Calculated properties

We ran r2SCAN+rVV10 on NaSmP<sub>2</sub>S<sub>6</sub> (P2<sub>1</sub>/c) and found that its E<sub>f</sub> is -1.11 eV per atom.
When Y<sub>2</sub>Cu<sub>2</sub>GeSn (P3m1) is calculated with PET-OMAD-S (machine-learned potential), the E<sub>f</sub> is -0.69 eV per atom.
When Sr<sub>4</sub>IrGa (C2/c) is calculated with r2SCAN meta-GGA, the E<sub>f</sub> is -0.25 eV per atom.
When HfNi<sub>2</sub>Zn (P4/mmm) is calculated with MS0, the E<sub>f</sub> is -0.33 eV per atom.
We ran r2SCAN+rVV10 on Tl<sub>3</sub>TmY<sub>2</sub>S<sub>6</sub> (C2/m) and found that its E<sub>f</sub> is -1.74 eV per atom.
We ran r2SCAN meta-GGA on orthorhombic Ni<sub>2</sub>Ge and found that its E<sub>f</sub> is -0.26 eV per atom. Experimentally, it has a formation enthalpy of -111 kJ/mol.
We ran r2SCAN meta-GGA on La<sub>5</sub>Gd<sub>3</sub>O<sub>12</sub> (P1) and found that its E<sub>f</sub> is -3.68 eV per atom.
We ran optB88-vdW on Nb<sub>2</sub>SeS<sub>2</sub> (P2<sub>1</sub>/c) and found that its E<sub>f</sub> is -1.16 eV per atom.
When MgCoGe2O6 (P-1) is calculated with r2SCAN+U, the E<sub>f</sub> is -2.06 eV per atom.
We ran r2SCAN+rVV10 on K<sub>3</sub>GeTe<sub>3</sub> (C2/c) and found that its E<sub>f</sub> is -0.95 eV per atom.
We ran r2SCAN meta-GGA on GaAl<sub>4</sub>As<sub>5</sub> (Cm) and found that its E<sub>f</sub> is -0.60 eV per atom.
We ran r2SCAN meta-GGA on Cu<sub>2</sub>Hg<sub>3</sub>SiS<sub>6</sub> (P2<sub>1</sub>2<sub>1</sub>2<sub>1</sub>) and found that its E<sub>f</sub> is -0.34 eV per atom.